Computed values

Task: estimate the GFN1-xTB (tight binding) result for Pd (Im-3m).
Answer: unit cell volume 31.60 Å³ and number of atoms in the cell 2

Task: estimate the PET-OMat-S (machine-learned potential) result for In₃SbSeTe₅ (No. 8).
Answer: unit cell volume 665.1 Å³, number of atoms in the cell 20 and volume per atom 33.26 Å³

Task: estimate the r2SCAN+D4 result for (S₄Br₂)(BBr₃)₂ (No. 5).
Answer: unit cell volume (28 atoms) 885.4 Å³

Task: estimate the r2SCAN result for Zr23S32 (P1).
Answer: unit cell volume (Z = 1) 1115 Å³ and volume per atom 20.27 Å³

Task: estimate the HSE06 result for TiAu₂ (No. 139).
Answer: unit cell volume 101.5 Å³ and number of atoms in the cell 6

Task: estimate the r2SCAN result for Ga₆B (No. 2).
Answer: unit cell volume (Z = 9) 1104 Å³

Q: What does revPBE give for 8H hexagonal perovskite LiBa₄Ta₃O₁₂?
A: The unit cell volume (40 atoms) is 583.2 Å³ and the volume per atom is 14.58 Å³.

Q: What does PBEsol give for Cs₄Na₄Tl₄BiSb₃ (No. 160)?
A: The unit cell volume (hexagonal axes, 48 atoms) is 1831 Å³ and the volume per atom is 38.15 Å³.

Task: estimate the PBEsol result for Zr₂NbFe₂ (No. 71).
Answer: unit cell volume (10 atoms) 164.6 Å³ and volume per atom 16.46 Å³

Task: estimate the r2SCAN result for YScZnIn (No. 131).
Answer: unit cell volume 181.8 Å³, number of formula units Z 2 and volume per atom 22.72 Å³

Task: estimate the r2SCAN result for Ca₂ZnO₃ (No. 36).
Answer: unit cell volume 351.8 Å³, number of atoms in the cell 24 and volume per atom 14.66 Å³

Task: estimate the PBEsol result for Ta₂Fe₃Co (No. 194).
Answer: unit cell volume (12 atoms) 148.4 Å³ and volume per atom 12.37 Å³

Q: What does SCAN+rVV10 give for ordered Sr₀.₇₅Ca₀.₂₅Se (No. 65)?
A: The unit cell volume (16 atoms) is 470.1 Å³.

Q: What does r2SCAN give for Ba₂AuSe (No. 59)?
A: The unit cell volume (Z = 2) is 296.0 Å³.

Q: What does PBEsol give for LiLaTi₂O₆ (No. 146)?
A: The unit cell volume (hexagonal axes) is 337.2 Å³ and the number of formula units Z is 3.

Task: estimate the PBEsol result for Cd₃TeSe₂ (No. 5).
Answer: unit cell volume 638.0 Å³ and number of atoms in the cell 24

Task: estimate the r2SCAN result for HfW (No. 11).
Answer: unit cell volume 73.70 Å³ and number of formula units Z 2

Q: What does PBE+U give for SrLaFe₂O₅ (No. 26)?
A: The unit cell volume (18 atoms) is 252.2 Å³.

Q: What does r2SCAN give for alpha-PbO2-type germanium oxide?
A: The unit cell volume (12 atoms) is 110.0 Å³.

Task: estimate the PBE result for Ru₃Ag (No. 123).
Answer: unit cell volume 59.39 Å³ and number of atoms in the cell 4

Task: estimate the PBEsol result for Ta₂GeC (No. 160).
Answer: unit cell volume (hexagonal axes) 166.6 Å³ and number of atoms in the cell 12

Task: estimate the r2SCAN+rVV10 result for HfSnS4 (P2/m).
Answer: unit cell volume 137.5 Å³ and number of formula units Z 1

Q: What does SevenNet-0 (machine-learned potential) give for WMoSi₄C₆ (No. 156)?
A: The unit cell volume is 134.4 Å³ and the number of formula units Z is 1.

Q: What does GFN1-xTB (tight binding) give for ordered W₀.₇₅Mo₀.₂₅S₀.₇₅Se₁.₂₅ (No. 156) (remark: doubtful: it relaxed to a cell whose proportions differ from the given one's by over 8%)?
A: The unit cell volume is 218.8 Å³, the number of atoms in the cell is 12 and the volume per atom is 18.24 Å³.

Q: What does HSE06 give for Be₂Si₃CN₄ (No. 115)?
A: The unit cell volume (Z = 2) is 172.4 Å³.

Q: What does GFN1-xTB (tight binding) give for C₅Si₇ (No. 156)?
A: The unit cell volume (Z = 1) is 154.3 Å³.

Task: estimate the PBEsol result for Fe₇Rh₂Ga (No. 123).
Answer: unit cell volume (10 atoms) 118.6 Å³

Task: estimate the SevenNet-l3i5+D3(BJ) (machine-learned potential) result for 8H-zinc(II) sulfide (No. 186).
Answer: unit cell volume (Z = 8) 312.1 Å³

Q: What does MACE-MPA-0 (machine-learned potential) give for TiAl₃O₆ (No. 146)?
A: The unit cell volume (hexagonal axes, 30 atoms) is 275.1 Å³ and the volume per atom is 9.171 Å³.

Q: What does HSE06 give for SrGa₂Sn₄ (No. 38)?
A: The unit cell volume is 419.9 Å³ and the number of atoms in the cell is 14.

Task: estimate the PBEsol result for Pb₂OFBr (No. 67).
Answer: unit cell volume (Z = 4) 427.9 Å³

Task: estimate the r2SCAN result for NaHf₃SnB₅ (No. 164).
Answer: unit cell volume (20 atoms) 267.6 Å³